Calculated properties

[MACE-MPA-0 (machine-learned potential)] Cr₈Co (space group I4/mmm, No. 139), +4.5% biaxial strain in the (001) plane: E_strain = 55.55 meV per atom, average in-plane stress (tensile positive) = 15.98 GPa
[DFT-PBEsol] In₅AlP₄Sb₂ (space group Cm, No. 8), +1% uniaxial strain along [010], other dimensions held: E_strain = 0.844 meV per atom, stress along the uniaxial loading direction (positive for tension) = 1.000 GPa
[optPBE-vdW] ceria (CeO2) (space group Fm-3m), +0.5% biaxial strain in the (111) plane: E_strain = 0.355 meV per atom, average in-plane stress (tensile positive) = 1.040 GPa
[DFT-PBEsol] MgBi₂O₆ (space group P4₂/mnm, No. 136), +1% biaxial strain in the (001) plane, other dimensions held: E_strain = 2.131 meV per atom, average in-plane stress (tensile positive) = 2.595 GPa
[PET-OMAD-S (machine-learned potential)] TiNbVW (space group F4̄3m, No. 216), -0.75% biaxial strain in the (001) plane: E_strain = 0.942 meV per atom, average in-plane stress (tensile positive) = -1.310 GPa
[GFN1-xTB (tight binding)] InBi4Se7 (space group P-3m1), +2% biaxial strain in the (0001) plane: E_strain = 3.829 meV per atom, average in-plane stress (tensile positive) = 1.327 GPa
[DFT-r2SCAN] HgTl₂PbBr₄ (space group C2/m, No. 12), -0.75% biaxial strain in the (010) plane: E_strain = 0.285 meV per atom, average in-plane stress (tensile positive) = -0.180 GPa
[rev-vdW-DF2] MoO₃-II, +3% uniaxial strain along [100]: E_strain = 4.044 meV per atom, stress along the uniaxial loading direction (positive for tension) = 3.271 GPa
[MACE-MPA-0 (machine-learned potential)] TiAgB (space group Cmcm, No. 63), +1.2% biaxial strain in the (100) plane: E_strain = 2.496 meV per atom, average in-plane stress (tensile positive) = 2.561 GPa
[mBEEF] InBN₂ (space group P4̄m2, No. 115), -1.5% uniaxial strain along [001]: E_strain = 2.323 meV per atom, stress along the uniaxial loading direction (positive for tension) = -4.891 GPa
[DFT-r2SCAN] Hg₃SSe₂ (space group P3m1, No. 156), +1% uniaxial strain along [0001]: E_strain = 0.527 meV per atom, stress along the uniaxial loading direction (positive for tension) = 0.603 GPa
[DFT (LDA)] wurtzite BP (space group P63mc), -1.6% uniaxial strain along [11-20]: E_strain = 4.017 meV per atom, stress along the uniaxial loading direction (positive for tension) = -6.943 GPa
[WC] AgPS (space group Pnma, No. 62), +3% shear strain between [010] and [100]: E_strain = -0.124 meV per atom, shearing stress = -0.023 GPa
[PET-OMat-S (machine-learned potential)] K₃In₂Br₅ (space group I4/mmm, No. 139), +1.12% shear strain between [110] and [001]: E_strain = 0.062 meV per atom, shearing stress = 0.049 GPa
[DFT-HSE06] Pb₅SnSe₆ (space group P3̄m1, No. 164), +3% biaxial strain in the (11-20) plane, other dimensions held (remark: doubtful: two programs disagree under PBEsol): E_strain = 18.82 meV per atom
[DFT-r2SCAN] TlTeS (space group P1, No. 1), +2.25% biaxial strain in the (001) plane: E_strain = 2.041 meV per atom, average in-plane stress (tensile positive) = 0.442 GPa
[PET-OMat-S+D3(BJ) (machine-learned potential)] ScBi₂SeS₃Cl (space group Cm, No. 8), +0.75% biaxial strain in the (001) plane (remark: doubtful: it relaxed to a cell whose proportions differ from the given one's by over 8%): E_strain = 0.927 meV per atom, average in-plane stress (tensile positive) = 0.849 GPa
[PET-MAD-S 1.6+D3(BJ) (machine-learned potential)] FrLiHgS₂ (space group I4̄m2, No. 119), +1.5% shear strain between [110] and [001]: E_strain = 0.275 meV per atom, shearing stress = 0.242 GPa
[DFT-PBEsol] SrYScTe₄ (space group P2/m, No. 10), +2.4% biaxial strain in the (001) plane: E_strain = 7.694 meV per atom, average in-plane stress (tensile positive) = 1.450 GPa
[DFT-PBEsol] L12 Pd3Sn (space group Pm-3m), +3.6% biaxial strain in the (001) plane, other dimensions held: E_strain = 42.33 meV per atom, average in-plane stress (tensile positive) = 11.27 GPa
[CHGNet 0.3.0 (machine-learned potential)] IrCr2SbO8 (space group Cmmm), +0.75% uniaxial strain along [001]: E_strain = 0.458 meV per atom, stress along the uniaxial loading direction (positive for tension) = 1.769 GPa
[DFT-PBEsol] alpha-V₂O₅ (space group Pmmn, No. 59), +3% biaxial strain in the (100) plane: E_strain = 6.553 meV per atom, average in-plane stress (tensile positive) = 2.515 GPa
[PET-OMat-S (machine-learned potential)] IrO2 (space group P42/mnm), +4.5% shear strain between [110] and [001]: E_strain = 7.068 meV per atom, shearing stress = 4.684 GPa
[SevenNet-l3i5 (machine-learned potential)] In₃GaPSb₃ (space group Pm, No. 6), +1.5% shear strain between [001] and [010]: E_strain = 0.393 meV per atom, shearing stress = 0.260 GPa